Calculated properties

tetragonal PdPtCuIn (I-4m2) was studied in r2SCAN, where its absorptive part of the interband relative permittivity at 3 eV equals 9.0 and its absorptive part of the interband relative permittivity at 5 eV equals 5.9.

Within r2SCAN, ScMo2O7F (P2/c) (at 600 K) is found to have a median mean free path Λ of thermal energy carriers of 4.5 nm, a median vg of heat-carrying phonons of 2.9 km/s and a median relaxation time τ of the heat carriers of 1.8 ps.

Within r²SCAN + SOC, kesterite Ag2ZnSiSe4 is found to have an intrinsic Seebeck coefficient along the a axis at 900 K of -559 μV/K and an undoped thermopower at 900 K with ∇T along c of -626 μV/K.

Within r²SCAN+rVV10, I4/mcm Mo5Si3(110) on C2/c LaNbO4(110) is found to have a minimum distance across the interface d_min of 2.07 Å and a dipole potential step across the interface of 2.64 eV.

The (10-10) surface of HfNb2C3 (P-3m1) (5.5 Å film) was studied in r2SCAN, where its mean NN distance equals 2.034 Å, its extent of the slab's atomic coordinates along the surface normal equals 4.283 Å and its min. internuclear distance equals 1.958 Å.

Within r2SCAN, potarite (PdHg) is found to have a plasma frequency ωp of 6.69 eV, a square root of the mean-square Fermi velocity of 11.1 ×10⁵ m/s, a ρ0 × λ of 12.6 ×10⁻¹⁶ Ω m², a smallest principal plasma frequency of 5.94 eV, an ωp,max of 7.97 eV and a product of resistivity and electron mean free path along the most favourable axis of 9.48 ×10⁻¹⁶ Ω m².

Eu(Sr) in α-NaFeO2-type SrHfN2 (R-3m) was studied in r²SCAN with HSE06 band edges, where its ZPL for capture of a valence-band hole (initial charge state 0) equals 0.89 eV, its lattice reorganization energy λ (h⁺ capture, initial q = 0) equals 0.31 eV, its average phonon energy for hole capture in charge state 0 equals 36 meV, its lower-bound Huang-Rhys factor for capture of a hole by the defect with charge 0 equals 8.6, its classical barrier height Eb for nonradiative h⁺ capture at q = 0 equals 0.28 eV and its peak emission energy Eem for hole capture at charge 0 (if radiative) equals 0.58 eV.

Ge3S2Se2Te2 (P3m1) (on the lattice of Hf3S2Se2Te2) was studied in HSE06, where its N(E) within ~0.2 eV of EF equals 0.307 states/eV per atom.

Within r2SCAN, NiTeSe3 (C2/m) is found to have an absorptive part of the interband relative permittivity at 0.5 eV of 45, an absorptive part of the interband relative permittivity at 0.75 eV of 44, an absorptive part of the interband relative permittivity at 1 eV of 33, an absorptive part of the interband relative permittivity at 1.25 eV of 30, an absorptive part of the interband relative permittivity at 1.5 eV of 27 and an absorptive part of the interband relative permittivity at 2 eV of 18.

tetragonal Ca2IrIn8 (P4/mmm) was studied in r2SCAN, where its rigidity modulus equals 33 GPa and its modulus of elasticity equals 82 GPa.

monoclinic K4Au8Ga (C2/m) was studied in r2SCAN, where its ΔHf equals -0.38 eV per atom.

tetragonal La2Pd3GaSi4 (P-4m2) was studied in r2SCAN, where its unscreened Drude ħω_p equals 4.61 eV, its minimum unscreened plasma energy over polarizations equals 2.52 eV, its lowest bulk plasmon energy equals 15.14 eV, its solar absorptance of an opaque sample equals 44 %, its daylight transmittance of a 10 nm film equals 26 % and its hyperbolic spectral bandwidth Δ(ħω) equals 0.00 eV.

Within HSE06, CsRb3RhO4 (Cm) is found to have a ΔHf of -1.14 eV per atom.

Sb(Al) in w-AlN (in the growth limit that most favours this defect) was studied in r²SCAN with HSE06 band edges, where its midgap formation energy equals 4.30 eV.

Within r2SCAN, Ti4V2C3S3 (C2/c) is found to have a Ti 3d projected DOS at the Fermi level (states/eV per Ti atom) of 0.59, a V 3d projected DOS at the Fermi level (states/eV per V atom) of 0.94, a C 2p projected DOS at the Fermi level (states/eV per C atom) of 0.051 and a S 3p projected DOS at the Fermi level (states/eV per S atom) of 0.074.

Within r2SCAN, Sr2PdAl2 (C2/c) is found to have an unscreened Drude ħω_p of 2.66 eV, a minimum unscreened plasma energy over polarizations of 2.13 eV, a lowest bulk plasmon energy of 10.61 eV, a localized surface plasmon resonance quality factor −ε1/ε2 at 633 nm of 0.25, a solar absorptance of an opaque sample of 43 % and a daylight transmittance of a 10 nm film of 33 %.